* orthorhombic Ga3Al2BP6 (Pmm2): PBEsol+D3 hole effective mass (harmonic mean over directions) 0.285 m₀
* hexagonal RbTe (P-62m), 1 GPa: r2SCAN meta-GGA hole effective mass (harmonic mean over directions) 1.273 m₀
* tetragonal In2CS (P-4m2): AM05 hole effective mass (harmonic mean over directions) 0.179 m₀
* CF5NS2 (P-1), -1% biaxial strain in the (100) plane: rev-vdW-DF2 (remark: doubtful) hole effective mass (harmonic mean over directions) 5.465 m₀
* rhombohedral InYSTe (R3m): DFT-LDA hole effective mass (harmonic mean over directions) 0.212 m₀, Hill-averaged shear modulus GH 18.14 GPa, Hill-averaged Young's modulus 47.25 GPa, elastic stiffness constant C11 68.66 GPa, elastic stiffness constant C12 27.26 GPa
* Cs2AuF (R-3m): WC hole effective mass (harmonic mean over directions) 2.442 m₀, Hill-averaged shear modulus GH 6.44 GPa, Hill-averaged Young's modulus 17.07 GPa, elastic stiffness constant C11 21.38 GPa, elastic stiffness constant C12 11.10 GPa
* rhombohedral TaLaMg2O6 (R-3): AM05 (remark: doubtful) hole effective mass (harmonic mean over directions) 2.611 m₀
* C6H5NO3 (P21/m), at 2 GPa: r2SCAN+D3(BJ) hole effective mass (harmonic mean over directions) 1.919 m₀